DFT results

formula, space group, functional, remark, result
Rb5InPb8, R-3m, HSE06+SOC, -, "undoped conductivity over relaxation time (a, 300 K) 0.00053 ×10¹⁸ per Ω m s; undoped conductivity over relaxation time (a, 600 K) 0.19 ×10¹⁸ per Ω m s; undoped conductivity over relaxation time (a, 900 K) 1.6 ×10¹⁸ per Ω m s; undoped conductivity over relaxation time (c, 300 K) 1.9e-05 ×10¹⁸ per Ω m s; undoped conductivity over relaxation time (c, 600 K) 0.0058 ×10¹⁸ per Ω m s; undoped conductivity over relaxation time (c, 900 K) 0.052 ×10¹⁸ per Ω m s"
GaSe2, P1, r2SCAN+SOC, "The undoped crystal's own electrons and holes change the coefficient by 10 μV/K or more up to 10¹⁸ per cm³ at 900 K, and the second set's often at heavier doping and lower temperature too. Those values hang on the gap, and on giving electrons and holes the same relaxation time. r2SCAN usually makes a gap too narrow. HSE06 gives these bands a gap of 1.57 eV", undoped conductivity over relaxation time (600 K) 0.00045 ×10¹⁸ per Ω m s; undoped conductivity over relaxation time (900 K) 0.025 ×10¹⁸ per Ω m s
BiScO4, P2/c, r2SCAN+SOC, -, "undoped conductivity over relaxation time (best conducting, 900 K) 0.00084 ×10¹⁸ per Ω m s; undoped conductivity over relaxation time (second, 900 K) 0.00083 ×10¹⁸ per Ω m s; undoped conductivity over relaxation time (third, 900 K) 0.00039 ×10¹⁸ per Ω m s"
C9H9Br2CuN2, C2/m, HSE06+SOC, "The electrons are so heavy that they may hop rather than move in bands, which the calculation assumes", "undoped conductivity over relaxation time (best conducting, 600 K) 0.00011 ×10¹⁸ per Ω m s; undoped conductivity over relaxation time (best conducting, 900 K) 0.0079 ×10¹⁸ per Ω m s; undoped conductivity over relaxation time (second, 600 K) 3.5e-05 ×10¹⁸ per Ω m s; undoped conductivity over relaxation time (second, 900 K) 0.0016 ×10¹⁸ per Ω m s; undoped conductivity over relaxation time (third, 900 K) 0.00056 ×10¹⁸ per Ω m s"